First-principles data

r²SCAN+rVV10 predicts that titanium(IV) oxychloride (space group Imm2) has a total magnetic moment per formula unit of 0.00 μB. DFT (r2SCAN) predicts that LaMg4Ir (space group P-62m) has a net magnetic moment of 0.00 μB per formula unit.